[r2SCAN] La2Cr2B3 (space group C2/m): cell volume V = 1485 Å³, number of formula units Z = 12
[rev-vdW-DF2] PtTe2 (space group P-3m1): cell volume V (3 atoms) = 75.27 Å³
[HSE06] Ba4Ge3O10 (space group I4/mmm): cell volume V = 443.9 Å³, number of formula units Z = 2
[BEEF-vdW] Ti3MoCo4 (space group R-3m): cell volume V (hexagonal axes) = 322.5 Å³, number of atoms in the cell = 24
[PBE] W3MoFe8 (space group P3m1) (remark: doubtful): cell volume V = 146.7 Å³, number of atoms in the cell = 12, volume per atom = 12.22 Å³
[PBE] GeSi2N4 (space group Pm): cell volume V (14 atoms) = 157.8 Å³
[r2SCAN+U] V2W3O14 (space group P2/c): cell volume V (Z = 2) = 520.6 Å³
[PBEsol] RbSe (space group Immm): cell volume V = 327.3 Å³, number of atoms in the cell = 8
[HSE06] Ta3ZrW2 (space group P4/mmm): cell volume V = 108.0 Å³, number of formula units Z = 1, volume per atom = 17.99 Å³
[LDA] Ca3Al2Te6 (space group R3): cell volume V (hexagonal axes, Z = 3) = 1157 Å³, volume per atom = 35.07 Å³
[PBEsol] Ta2Mo2WCrN6 (space group Cm): cell volume V = 235.9 Å³, number of atoms in the cell = 24
[LDA] α-Zn3P2 (space group P42/nmc): cell volume V = 699.1 Å³, number of formula units Z = 8
[r2SCAN+U] CsNiF4 (space group P-62m): cell volume V = 294.8 Å³, number of atoms in the cell = 18, volume per atom = 16.38 Å³
[r2SCAN] Sc2Ru3Ga2 (space group C2/m): cell volume V (Z = 2) = 218.5 Å³
[PET-OMat-S (machine-learned potential)] VNbSiN (space group R3m): cell volume V (hexagonal axes) = 153.9 Å³, number of atoms in the cell = 12
[r2SCAN+U] HgInNpI6 (space group P312): cell volume V = 472.1 Å³, number of formula units Z = 1, volume per atom = 52.45 Å³